{"formula": "AlCuTe2", "sg": "I-42d, No. 122", "xc": "DFT-HSE06", "net moment per formula unit [μB]": 0.00}
{"formula": "MoTiAs2", "sg": "Pmc2_1, No. 26", "xc": "DFT-r2SCAN", "net moment per formula unit [μB]": 0.00}
{"formula": "CrTiSe2", "sg": "P-3m1, No. 164", "xc": "DFT-PBEsol", "remark": "other calculations of this phase find no net moment", "net moment per formula unit [μB]": 3.44}
{"formula": "AcNaO2", "sg": "Pnma, No. 62", "xc": "DFT-r2SCAN", "net moment per formula unit [μB]": 0.00}
{"formula": "SiC", "sg": "Iba2", "xc": "DFT-HSE06", "net moment per formula unit [μB]": 0.00}
{"formula": "EuCrP2O8", "sg": "C2/c, No. 15", "xc": "r2SCAN+U", "net moment per formula unit [μB]": 9.0}
{"formula": "In2FeYb", "sg": "Cmcm, No. 63", "xc": "HSEsol", "remark": "another spin order may be lower", "net moment per formula unit [μB]": 2.78}
{"formula": "Al6Rh5Fe", "sg": "Immm, No. 71", "xc": "DFT-r2SCAN", "net moment per formula unit [μB]": 0.00}
{"formula": "BiNbTi6", "sg": "Amm2, No. 38", "xc": "DFT-r2SCAN", "net moment per formula unit [μB]": 0.00}
{"formula": "CoBi2Te5", "sg": "I4/mmm, No. 139", "xc": "r2SCAN+rVV10", "net moment per formula unit [μB]": 0.00}
{"formula": "MnNbTa", "sg": "Imma, No. 74", "xc": "DFT-r2SCAN", "remark": "another spin order may be lower", "net moment per formula unit [μB]": 1.13}
{"formula": "PdPtBr4", "sg": "P-1", "xc": "r2SCAN+rVV10", "net moment per formula unit [μB]": 0.00}
{"formula": "Fe3Sb", "sg": "Pm-3m, No. 221", "xc": "DFT-PBEsol", "net moment per formula unit [μB]": 6.98}
{"formula": "Ge6Si6PS26", "sg": "P1", "xc": "r2SCANh", "net moment per formula unit [μB]": 0.00}
{"formula": "Zn3Au3Pt10", "sg": "C2/m, No. 12", "xc": "DFT-r2SCAN", "net moment per formula unit [μB]": 0.00}
{"formula": "AcIrGaSn2", "sg": "Cmcm", "xc": "DFT-r2SCAN", "net moment per formula unit [μB]": 0.00}
{"formula": "AmAlO3", "sg": "I4/mcm, No. 140", "xc": "DFT-r2SCAN", "net moment per formula unit [μB]": 6.0}
{"formula": "PbF2", "sg": "Fddd, No. 70", "xc": "DFT-PBE", "net moment per formula unit [μB]": 0.00}
{"formula": "Sn2CoFe", "sg": "P6/mmm, No. 191", "xc": "DFT-PBE", "remark": "another spin order may be lower", "net moment per formula unit [μB]": 1.84}
{"formula": "GaLa4LiO8", "sg": "Cmmm, No. 65", "xc": "DFT-HSE06", "net moment per formula unit [μB]": 0.00}
{"formula": "KCoF3", "sg": "P4/mmm", "xc": "DFT-HSE06", "net moment per formula unit [μB]": 0.00}
{"formula": "CoIrMnGe", "sg": "F-43m, No. 216", "xc": "PBEsol+SOC", "net moment per formula unit [μB]": 4.97}
{"formula": "BaFeS2O8", "sg": "P-1, No. 2", "xc": "r2SCAN+U", "remark": "the magnetic order is undecided", "net moment per formula unit [μB]": 0.00}
{"formula": "Be3ZnO4", "sg": "I-42m, No. 121", "xc": "DFT-r2SCAN", "net moment per formula unit [μB]": 0.00}